{"formula": "RuIr3", "sg": "I4/mmm, #139", "xc": "DFT-r2SCAN", "elastic constant (C11) [GPa]": 628, "elastic constant (C12) [GPa]": 242, "elastic constant (C13) [GPa]": 241, "elastic constant (C33) [GPa]": 628, "elastic constant (C44) [GPa]": 290, "elastic constant (C66) [GPa]": 292}